Calculated properties

orthorhombic CaMg4Cu2 [Cmmm]
functional: r2SCAN
⟨V_Bader⟩(Ca): 15.5 Å³
⟨V_Bader⟩(Mg): 13.7 Å³
⟨V_Bader⟩(Cu): 38.6 Å³

monoclinic Y6PtP2S3 [C2/m]
functional: r2SCAN
⟨V_Bader⟩(Y): 15.1 Å³
⟨V_Bader⟩(Pt): 33.4 Å³
⟨V_Bader⟩(P): 30.0 Å³
⟨V_Bader⟩(S): 28.2 Å³

monoclinic Rh2GaAs [P21/c]
functional: r2SCAN
⟨V_Bader⟩(Rh): 16.6 Å³
⟨V_Bader⟩(Ga): 13.1 Å³
⟨V_Bader⟩(As): 14.9 Å³

monoclinic Sr3Zn2Al4 [C2/m]
functional: r2SCAN
⟨V_Bader⟩(Sr): 20.6 Å³
⟨V_Bader⟩(Zn): 28.1 Å³
⟨V_Bader⟩(Al): 28.5 Å³

Zr2Pd2Ag2InAl [P-4m2]
functional: r2SCAN
⟨V_Bader⟩(Zr): 14.1 Å³
⟨V_Bader⟩(Pd): 22.0 Å³
⟨V_Bader⟩(Ag): 20.0 Å³
⟨V_Bader⟩(In): 19.1 Å³
⟨V_Bader⟩(Al): 11.5 Å³

Nd4Al2O9 [P21/c]
functional: r2SCAN
⟨V_Bader⟩(Nd): 17.1 Å³
⟨V_Bader⟩(Al): 3.6 Å³
⟨V_Bader⟩(O): 16.8 Å³

monoclinic Sr4MgRh [C2/c]
functional: r2SCAN
⟨V_Bader⟩(Sr): 28.8 Å³
⟨V_Bader⟩(Mg): 71.5 Å³
⟨V_Bader⟩(Rh): 40.7 Å³

orthorhombic C2H2CdIN3S [Pbcn]
functional: r2SCAN+rVV10
⟨V_Bader⟩(Cd): 18.4 Å³
⟨V_Bader⟩(C): 8.0 Å³
⟨V_Bader⟩(N): 13.4 Å³
⟨V_Bader⟩(H): 4.6 Å³
⟨V_Bader⟩(S): 28.8 Å³
⟨V_Bader⟩(I): 48.0 Å³

orthorhombic Ca6Au5Zn [Immm]
functional: r2SCAN
⟨V_Bader⟩(Ca): 14.0 Å³
⟨V_Bader⟩(Au): 34.0 Å³
⟨V_Bader⟩(Zn): 28.4 Å³

monoclinic Pd4Au2Zn3 [C2/m]
functional: r2SCAN
⟨V_Bader⟩(Pd): 16.3 Å³
⟨V_Bader⟩(Au): 18.1 Å³
⟨V_Bader⟩(Zn): 10.9 Å³

tetragonal Ra2MnTaO6 [I4/mmm]
functional: r2SCAN+U
⟨V_Bader⟩(Ra): 23.6 Å³
⟨V_Bader⟩(Mn): 8.6 Å³
⟨V_Bader⟩(Ta): 9.0 Å³
⟨V_Bader⟩(O): 12.8 Å³

tetragonal TiGaAl [I41/amd]
functional: r2SCAN
⟨V_Bader⟩(Ti): 11.9 Å³
⟨V_Bader⟩(Ga): 19.3 Å³
⟨V_Bader⟩(Al): 15.0 Å³